Calculated properties

r²SCAN+rVV10 with HSE06 band edges gives RbTbS₂(10-14) on Ta₂O₅(100) (remark: 4f levels left out) a valence band step from the substrate to the film of 2.74 eV and a conduction band step from the substrate to the film of 1.17 eV.